cubic MoSi (P2_13, cubic) was studied in HSE06, where its volume of the conventional unit cell (Z = 4) equals 113.1 Å³.

Within HSE06+D3, HfZrS2Se2 (Cm) is found to have a volume of the conventional unit cell (12 atoms) of 292.4 Å³.

metamunirite (VNaO3) was studied in r2SCAN, where its volume of the conventional unit cell equals 273.6 Å³, its number of formula units Z equals 4 and its volume per atom equals 13.68 Å³.

Within r2SCAN, La2CuAu3Pb4 (P-4m2) is found to have a volume of the conventional unit cell (Z = 1) of 258.0 Å³.

Within PBE, RbNaGeF6 (P3m1) is found to have a volume of the conventional unit cell (Z = 1) of 154.0 Å³ and a volume per atom of 17.11 Å³.

tetragonal VHfO4 (P4/mmm, tetragonal) was studied in PBEsol, where its volume of the conventional unit cell equals 57.87 Å³ and its number of formula units Z equals 1.

monoclinic TiHfW2Si2Ge6 (C2, monoclinic) was studied in PET-OMat-S (machine-learned potential), where its volume of the conventional unit cell equals 376.5 Å³, its number of atoms in the cell equals 24 and its volume per atom equals 15.69 Å³.

tetragonal Co7Cr (P4/mmm, tetragonal) was studied in PBEsol (remark: doubtful), where its volume of the conventional unit cell (8 atoms) equals 82.69 Å³.

trigonal Al3GaN4 (P3m1, trigonal) was studied in LDA, where its volume of the conventional unit cell equals 83.41 Å³ and its number of formula units Z equals 1.

Within r2SCAN, tetragonal TaBaN2 (P4/nmm, tetragonal) is found to have a volume of the conventional unit cell (8 atoms) of 137.8 Å³ and a volume per atom of 17.23 Å³.

trigonal VSr2O3 (P-3m1, trigonal) was studied in PBEsol (remark: not the ground state), where its volume of the conventional unit cell (6 atoms) equals 82.58 Å³.

hexagonal Be2Ti (P6/mmm, hexagonal) was studied in r2SCAN, where its volume of the conventional unit cell (3 atoms) equals 34.08 Å³ and its volume per atom equals 11.36 Å³.